DFT results

[r²SCAN+rVV10] Im-3m Li(110) on P63/mmc Ti2AlN(10-10), fit 4: interface separation energy = 1.36 J m-2, shortest interatomic distance across the interface = 2.07 Å, CPD = -0.816 eV